{"compound": "ordered MoS1.5Se0.5", "space_group": "Pmn2_1", "method": "PET-MAD-S 1.6+D3(BJ) (machine-learned potential)", "unit cell volume (12 atoms) [Å³]": 223.3}
{"compound": "MnFeP2", "space_group": "Pmc2_1", "method": "PET-OMat-S (machine-learned potential)", "unit cell volume [Å³]": 92.43, "number of atoms in the cell": 8}
{"compound": "RbKSc2As2O", "space_group": "I4mm", "method": "BEEF-vdW", "unit cell volume [Å³]": 348.0, "number of atoms in the cell": 14, "volume per atom [Å³]": 24.86}
{"compound": "Cr7CdO12", "space_group": "Im-3", "method": "PBE+U", "unit cell volume [Å³]": 418.0, "number of formula units Z": 2}
{"compound": "NbWMo2", "space_group": "F-43m", "method": "MACE-MPA-0 (machine-learned potential)", "unit cell volume [Å³]": 261.9, "number of atoms in the cell": 16}
{"compound": "Ca2FeReO6", "space_group": "P21/c", "method": "PET-OMat-S (machine-learned potential)", "unit cell volume (Z = 2) [Å³]": 241.2}
{"compound": "silver thioaluminate", "space_group": "P3m1", "method": "GGA-PBEsol", "unit cell volume (Z = 1) [Å³]": 71.47}
{"compound": "In2Ga2SSe3", "space_group": "Cm", "method": "r2SCAN+D3(BJ)-ATM+SOC", "unit cell volume (16 atoms) [Å³]": 421.5}